At the r2SCAN+rVV10 with HSE06 band edges level, Sn on In's site in InGa3As4 (P-43m) (in the growth that favours it most) (remark: further charges may be stable) shows a formation energy in the +1 charge state with the Fermi level at the valence band maximum of -0.56 eV and a formation energy in the 0 charge state with the Fermi level at the valence band maximum of 0.43 eV. According to r2SCAN+rVV10 with HSE06 band edges, Fm-3m Na2Se (110) with a P6_3mc CdSe (11-20) overlayer, lattice match 3 has an Ev(CdSe) - Ev(Na2Se) of 0.186 eV and an Ec(CdSe) - Ec(Na2Se) of -1.30 eV. At the r²SCAN level, lanthanum platinum germanide (LaPtGe2) (Cmcm, no. 63) shows a modulus of elasticity in shear of 48.2 GPa, a Young modulus of 126 GPa, a Poisson's ratio (μ) of 0.30, a D_calc of 9.39 g/cm^3, a bulk modulus B of 106 GPa and an AU of 0.09. At the PET-OMat-S (machine-learned potential) level, MnZnF4 (C2/c) shows a mean atomic volume of 12 Å³ per atom.